Calculated properties

When CuTa2Sb3 (space group P-4m2, #115) is calculated with optB88-vdW, the D(E) averaged from about 0.2 eV below to about 0.2 eV above E_F is 0.539 states/eV per atom, the Hill shear modulus is 70.69 GPa, the aggregate Young's modulus Y (VRH) is 178.4 GPa, the elastic modulus C11 is 184.5 GPa, the elastic modulus C12 is 99.12 GPa and the elastic modulus C13 is 81.59 GPa.
We ran r2SCAN+rVV10 on C6H2Br2N2O (space group P2_12_12_1, #19) and found that its effective mass of electrons along the crystallographic a axis is 2.5 m_0 and its electron effective mass along the b axis is 4.9 m_0.
We ran r²SCAN on the BaGe2F6(11-1) surface (space group C2/c, #15) (terminated by F over Ge (out of GeF), F (out of GeF), F and Ge) and found that its E_surf is 0.3 J m-2.
When HfNbNi (space group Ima2) (on the lattice of TaNbNi) is calculated with vdW-DF3-opt2, the D(E) averaged from about 0.2 eV below to about 0.2 eV above E_F is 0.945 states/eV per atom.